First-principles data

Calculations on TaTlCs<sub>2</sub>Se<sub>4</sub> [I-42m, No. 121] with r2SCAN yield a lowest optical phonon at the zone centre (negative if imaginary) of 28.32 cm⁻¹, a mean electronic relative permittivity of 4.431, a long-wavelength refractive index (mean over directions) of 2.105 and a birefringence (extraordinary less ordinary index) of 0.355.
Calculations on Ga<sub>2</sub>NiRhBa [I-4m2, No. 119] with HSE06 yield a lowest optical phonon at the zone centre (negative if imaginary) of 99.13 cm⁻¹.
Calculations on γ''-Ni<sub>3</sub>Nb [I4/mmm, No. 139] with HSE06 yield a lowest optical phonon at the zone centre (negative if imaginary) of 183.8 cm⁻¹.
Calculations on Pt<sub>6</sub>MoZn [P4/mmm, No. 123] with PET-OMAD-S (machine-learned potential) yield a lowest optical phonon at the zone centre (negative if imaginary) of 88.99 cm⁻¹.
Calculations on ZnPt<sub>2</sub>TiLa [I-4m2, No. 119] ((100) plane strained biaxially by +2.25%, remaining dimensions unchanged) with r2SCAN yield a lowest optical phonon at the zone centre (negative if imaginary) of 70.33 cm⁻¹.
Calculations on bromosilane [Cmc2<sub>1</sub>, No. 36] (P = 4 GPa) with rVV10 yield a lowest optical phonon at the zone centre (negative if imaginary) of 58.05 cm⁻¹.
With WC, we obtain for hexagonal diamond tin [P6<sub>3</sub>/mmc, No. 194] (biaxially strained by -1.5% in the (0001) plane) a lowest optical phonon at the zone centre (negative if imaginary) of 26.91 cm⁻¹.
With HSE06, we obtain for ZnMg<sub>5</sub>S<sub>2</sub>Te<sub>4</sub> [P3m1, No. 156] a lowest optical phonon at the zone centre (negative if imaginary) of 24.78 cm⁻¹.
With EAM (force field), we obtain for AlPd [Pmmn, No. 59] (remark: doubtful: it relaxed to a cell whose proportions differ from the given one's by over 8%) a lowest optical phonon at the zone centre (negative if imaginary) of 95.14 cm⁻¹.
Calculations on Cd<sub>3</sub>S<sub>2</sub>Se [P-4m2, No. 115] with r2SCAN yield a lowest optical phonon at the zone centre (negative if imaginary) of 33.74 cm⁻¹, a mean lattice thermal conductivity at 300 K of 7.680 W/(m K), a lattice thermal conductivity across the c axis at 300 K of 8.072 W/(m K), a lattice thermal conductivity along the c axis at 300 K of 6.896 W/(m K) and a mean lattice thermal conductivity at 300 K with a single isotope of each element of 7.876 W/(m K).
With r2SCAN, we obtain for germylrubidium [R3m, No. 160] (in the unit cell of CsGeH<sub>3</sub>) a lowest optical phonon at the zone centre (negative if imaginary) of 30.71 cm⁻¹.
With r2SCAN, we obtain for Zn<sub>3</sub>Cd<sub>2</sub>S<sub>4</sub>Se [I-4m2, No. 119] a lowest optical phonon at the zone centre (negative if imaginary) of 34.53 cm⁻¹, a mean electronic relative permittivity of 5.735 and a long-wavelength refractive index (mean over directions) of 2.395.
Calculations on In<sub>2</sub>AlPd<sub>9</sub> [Immm, No. 71] (biaxially strained by +2.4% in the (001) plane) with PET-MAD-S 1.6 (machine-learned potential) yield a lowest optical phonon at the zone centre (negative if imaginary) of 60.56 cm⁻¹.
Calculations on nickel stannate [R-3, No. 148] (-0.75% uniaxial deformation along [11-20]) with HSE06 yield a lowest optical phonon at the zone centre (negative if imaginary) of 150.0 cm⁻¹.
With r2SCAN, we obtain for strontium hexafluorosilicate [Fm-3m, No. 225] a lowest optical phonon at the zone centre (negative if imaginary) of -29.30 cm⁻¹, a mean electronic relative permittivity of 1.740, a long-wavelength refractive index (mean over directions) of 1.319 and a birefringence (extraordinary less ordinary index) of 0.000.
Calculations on Al<sub>8</sub>CoFeMn<sub>2</sub> [I4/mmm, No. 139] with PET-OMat-S (machine-learned potential) yield a lowest optical phonon at the zone centre (negative if imaginary) of 145.6 cm⁻¹.